BaGa2O4 (Cmc21) by r²SCAN -> elastic constant (C44) 40.3 GPa, elastic constant (C55) 32.4 GPa, elastic constant (C66) 33.9 GPa
hexagonal VZrB4 (P6/mmm) by r²SCAN -> elastic constant (C11) 613 GPa, elastic constant (C12) 86.2 GPa, elastic constant (C13) 132 GPa, elastic constant (C33) 458 GPa, elastic constant (C44) 249 GPa
monoclinic Ca5SrTe6 (C2/m) by r2SCAN+rVV10 -> elastic constant (C44) 33.6 GPa, elastic constant (C55) 33.7 GPa, elastic constant (C66) 26.7 GPa, elastic constant (C15) -9.9 GPa, elastic constant (C25) 9.8 GPa, elastic constant (C35) -0.1 GPa
cubic InPdMgY (F-43m) by r²SCAN -> elastic constant (C11) 92.6 GPa, elastic constant (C12) 67.4 GPa, elastic constant (C44) 23.1 GPa
Ba2Mn(AsO4)2 (P21/c) by r2SCAN+U -> elastic constant (C46) 6.5 GPa
tetragonal Al8Mn4Pr (I4/mmm) by r²SCAN -> elastic constant (C11) 227 GPa, elastic constant (C12) 26.6 GPa, elastic constant (C13) 33.2 GPa, elastic constant (C33) 186 GPa, elastic constant (C44) 71.2 GPa, elastic constant (C66) 61.2 GPa
monoclinic Sn4Cu2Y3 (C2/m) by r²SCAN -> elastic constant (C46) 3.1 GPa
ZrPtZn2 (F-43m) by r²SCAN -> elastic constant (C11) 163 GPa, elastic constant (C12) 143 GPa, elastic constant (C44) 51.4 GPa
orthorhombic MnMoZr (Imma) by r²SCAN -> elastic constant (C44) 49.2 GPa, elastic constant (C55) 64.6 GPa, elastic constant (C66) 57.6 GPa
Cu2C3S3 (P-1) by r²SCAN -> elastic constant (C44) 61.9 GPa, elastic constant (C55) 16.0 GPa, elastic constant (C66) 20.8 GPa, elastic constant (C14) 6.3 GPa, elastic constant (C15) -5.3 GPa, elastic constant (C16) -3.4 GPa
monoclinic Ga2SeS2 (Cc) by r²SCAN -> elastic constant (C44) 24.2 GPa, elastic constant (C55) 24.5 GPa, elastic constant (C66) 21.1 GPa, elastic constant (C15) -3.7 GPa, elastic constant (C25) -0.6 GPa, elastic constant (C35) -4.9 GPa
monoclinic InAg2Te3 (Cc) by r2SCAN+rVV10 -> elastic constant (C44) 4.5 GPa, elastic constant (C55) 8.1 GPa, elastic constant (C66) 10.8 GPa, elastic constant (C15) 4.5 GPa, elastic constant (C25) -3.9 GPa, elastic constant (C35) 0.5 GPa